Computed values

We ran DFT (r2SCAN) on the (100) face of YTi2Al4 (space group I4/mmm) (6.8 Å film) and found that its γ_surf is 1.80 J/m2. We ran DFT-PBEsol on the (110) face of ordered YIn0.2Al0.8 (space group P4/mmm) (7.6 Å film) and found that its γ_surf is 1.25 J/m2. We ran DFT (r2SCAN) on the (100) surface of MgAc2O4 (space group I4/mmm) (7.9 Å film) and found that its γ_surf is 1.10 J/m2. We ran DFT (r2SCAN) on the (111) surface of Ag2CdSiTeS3 (space group Cm) and found that its γ_surf is 0.33 J/m2.